Calculated properties

PBE+U predicts that Cs3MgFe2F9 [No. 194] has a unit cell volume (Z = 2) of 496.5 Å³.

HSE06 hybrid DFT gives NaGaSnS4 [No. 82] a unit cell volume (14 atoms) of 370.0 Å³.

r2SCAN meta-GGA gives MoInB [Cmmm] a unit cell volume (12 atoms) of 179.2 Å³.

EAM (force field) predicts that TiTaAl2 [No. 10] has a unit cell volume (Z = 1) of 70.04 Å³.

DFT (PBE) predicts that B2 FeCo [No. 221] has a unit cell volume (2 atoms) of 22.94 Å³ and a volume per atom of 11.47 Å³.

r2SCAN meta-GGA predicts that ZrRu6Ge3Si3 [No. 187] has a unit cell volume of 193.9 Å³ and a number of formula units Z of 1.

OFR2 gives NbSiP [No. 129] a unit cell volume of 90.30 Å³ and a number of formula units Z of 2.

r2SCAN meta-GGA gives SrMg2Ag2 [No. 139] a unit cell volume (10 atoms) of 248.8 Å³.

DFT-LDA gives Sr4SnP [No. 123] a unit cell volume of 207.3 Å³ and a number of formula units Z of 1.

EAM (force field) predicts that WNi5PtCu5 [Cm] (remark: doubtful: it relaxed to a cell whose proportions differ from the given one's by over 8%) has a unit cell volume of 281.0 Å³, a number of atoms in the cell of 24 and a volume per atom of 11.71 Å³.

PBE+D3 predicts that HgZn3S3Te [No. 8] has a unit cell volume of 373.0 Å³ and a number of formula units Z of 2.

Stillinger-Weber (force field) predicts that ordered CdS0.2Te0.8 [No. 44] has a unit cell volume (20 atoms) of 639.0 Å³.